Crystal  Symmetry  System  Functional  Result
AuCuRhZn  Pmmm  -  r2SCAN meta-GGA  imaginary part of the interband dielectric function at 0.5 eV 44; imaginary part of the interband dielectric function at 0.75 eV 36; imaginary part of the interband dielectric function at 1 eV 26; imaginary part of the interband dielectric function at 1.25 eV 21; imaginary part of the interband dielectric function at 1.5 eV 21; imaginary part of the interband dielectric function at 2 eV 18
As2C2MoTi3  P3m1  -  DFT (PBEsol)  frequency of the lowest Γ-point optical mode (negative values denote imaginary frequencies) 126.3 cm⁻¹
Zr5Co2  C2/c  -  r2SCAN meta-GGA  plasma energy ħω_p 1.69 eV; √⟨v_F²⟩ 1.75 ×10⁵ m/s; λ × ρ_0 32.7 ×10⁻¹⁶ Ω m²; smallest principal plasma frequency 1.43 eV; maximum plasma energy ħω_p 1.94 eV; ρλ product along the best axis 26.2 ×10⁻¹⁶ Ω m²
Ruddlesden-Popper Ba2O4Sn  I4/mmm  vacant O site (VO)  the study of a defect in HSE06 (with r2SCAN's lattice and size correction)  donor level below the CBM (HSE06) 1.60 eV; distance of the deepest anion-vacancy transition level from the closest band edge in HSE06 1.68 eV